DFT results

InGaN2 (R-3m) by DFT (PBE) => conventional cell volume (hexagonal axes) 136.7 Å³, number of formula units Z 3